Computed values

r2SCAN meta-GGA gives Sc4PbC2S (space group P-6m2, No. 187) a unit cell volume of 136.7 Å³, a number of atoms in the cell of 8 and a volume per atom of 17.09 Å³. HSE06 hybrid DFT gives InAlN2 (space group P3m1, No. 156) a conventional cell volume of 51.45 Å³ and a number of atoms in the cell of 4.